Calculated properties

- TaB2(0001) on an InSe(0001) [P-6m2] substrate: r2SCAN+rVV10 shortest interfacial contact distance 2.51 Å, interface dipole -0.14 eV
- C6H6BFO2 (space group P21/c): r2SCAN+rVV10 calculated smallest valence-to-conduction band separation at the same k-point 4.08 eV
- Bi2TeS2 (space group R3m), T/K = 300: r2SCAN+rVV10 third-order force as a percentage of the second-order force for classical thermal displacements 19, Γ_4ph as a percentage of Γ_total for heat-carrying phonons 8, percentage contribution of tunneling to thermal conductivity 10
- P63/mmc Hf(10-10) on Pmn21 Cu2CdSiSe4(010), fit 4: r2SCAN+rVV10 with HSE06 band edges (remark: this method failed a lab check: a barrier's change between two metals on one substrate) Φ_Bn 0.471 eV, Φ_Bp 1.10 eV
- Cs3MoBr6 (space group P21/c): r2SCAN+U+rVV10 net magnetic moment μ 0.0 Bohr magnetons per atom
- ordered MgTe0.75S0.25 (space group Pmm2): Boltzmann equation in r2SCAN+rVV10 fraction of the phonon thermal conductivity carried by interband tunneling at 300 K (r2SCAN BTE) 0.94 %, lattice thermal conductivity anisotropy ratio κ_max/κ_min at 300 K (BTE, r2SCAN) 1.37, r2SCAN BTE phonon thermal conductivity κ_ph in the direction of poorest heat conduction at 300 K 6.97 W/m-K, mean fractional phonon linewidth at T = 300 K from r²SCAN Boltzmann transport calculations 0.87 %, directionally averaged lattice thermal conductivity κ_L at 300 K from the r2SCAN phonon BTE 7.91 W/m-K
- Lu5ScTaO12 (space group P1): r2SCAN atomic volume 13 Å³/atom
- Rb4OF2 (space group Pbam): r2SCAN+rVV10 enthalpy of formation -2.1 eV per atom
- Ba2ZnSi2O7 (space group C2/c), Zn(Ba) center: r2SCAN with HSE06 band edges ε(0/+) − E_v 1.11 eV, donor ionization energy (0/+) 4.81 eV, acceptor ionization energy (-/0) 4.43 eV, E_c − ε(-/0) 1.48 eV, ε(2-/-) − E_v 4.74 eV, E_c − ε(2-/-) 1.17 eV
- Mn2NiAuN (space group P4/mmm): r2SCAN CIELAB lightness L* 76, CIELAB a* -6, CIE b* 4, colour coordinate C* (CIELAB) 7
- aragonite (CaCO3), (112) slab: r2SCAN specific surface energy 0.6 J/m^2 [observed: CaCO3 (R-3c): surface energy 0.23 J/m² (single crystal, 298 K)]
- SrLu2O4 (space group Pnma): GW (G0W0 from r2SCAN) calculated smallest valence-to-conduction band separation at the same k-point 6.07 eV, quasiparticle weight at the valence band maximum 0.78, Z factor at the conduction band edge 0.85, calculated energy gap including spin-orbit interaction 5.87 eV, calculated smallest direct gap including spin–orbit coupling (SOC) 5.87 eV
- Y4SnAsSe2 (space group P2/m): r2SCAN+rVV10 ε_1 at 633 nm 5.5, imaginary permittivity ε″ at 633 nm 8.1
- wurtzite GaN, In(Ga)-F(i) pair: HSE06 (remark: In_Ga–F_i(+1) is lower with its parts further apart; In_Ga–F_i can rearrange into a lower defect; the host may rearrange around In_Ga–F_i(+1)) ε(-/+) − E_v 0.55 eV, E_c − ε(-/+) 2.64 eV
- CoNi (space group C2/m): r2SCAN σ_abs/V for a small spherical nanoparticle in water at λ = 400–700 nm 12 μm²/μm³, σ_abs/V for a small spherical nanoparticle in water at λ = 700–1350 nm 3.6 μm²/μm³
- CuNb4C2S4 (space group P3m1): r2SCAN+rVV10 CIELAB lightness L* 68, CIELAB a* 2, CIE b* -4, colour coordinate C* (CIELAB) 4
- CaFeZnP (space group P4/nmm): r2SCAN fractional change in magnetic moment per fractional change in volume 1.09, bulk modulus under hydrostatic loading 55.4 GPa
- Cd2MgSe3 (space group Imm2): PET-OMat-S (machine-learned potential) wavenumber of the lowest-lying optical phonon at the Brillouin zone centre (negative if imaginary) 44.14 cm⁻¹, lattice thermal conductivity at 300 K, averaged over x, y and z 5.757 W/m-K, orientation-averaged phonon thermal conductivity at 300 K for isotopically pure material 5.884 W/m-K
- Ti2PtSi2 (space group Immm): PET-OMat-S (machine-learned potential) (remark: without LO-TO splitting) highest Γ-point phonon frequency 507 cm⁻¹
- AuZr6N4 (space group Cmcm): r2SCAN unscreened free-electron (Drude) plasma energy 3.09 eV, lowest of the three principal unscreened plasma energies 2.41 eV, lowest plasmon energy 15.35 eV, Q_LSP (−ε′/ε″) at 633 nm 0.23, solar absorptance of an opaque sample 41 %, light transmittance τ_v of a 10 nm layer 28 %
- MgAg2SiSe4 (space group I-42m): SevenNet-0 (machine-learned potential) enthalpy of formation -0.5 eV per atom
- NdAuSn (space group P63/mmc): r2SCAN number of electrons in occupied 5d states per Nd atom 2.1, mean energy of the filled neodymium 5d states measured from the Fermi level -2.58 eV, number of electrons in occupied 5d states per Au atom 9.6, mean energy of the filled gold 5d states measured from the Fermi level -5.17 eV, number of electrons in occupied 5s states per Sn atom 1.4, mean energy of the filled tin 5s states measured from the Fermi level -7.95 eV
- Cs2CdSbH (space group P21/m): PET-OMat-S (machine-learned potential) G_H 5.70 GPa, Young's modulus E in the Hill approximation 14.63 GPa, ν_H 0.283, longitudinal acoustic velocity (polycrystalline average) 2.141 km/s, aggregate shear-wave velocity V_S 1.177 km/s, θ_D^el 113.8 K
- Sc3ZrIn4 (space group Pmma): r2SCAN mean Bader charge on scandium atoms 1.25 e, mean Bader charge on zirconium atoms 0.78 e, mean Bader charge on indium atoms -1.13 e